Simulation summary

compound	space group	system	method	remark	height of the G0W0 conduction band minimum above the proton reduction level at pH 7 [eV]
orthorhombic HgBiCsTe3	Cmcm, no. 63	(010) face	band alignment in G0W0 (on r2SCAN's bands)	about 1.6 eV less on a face of like energy	1.46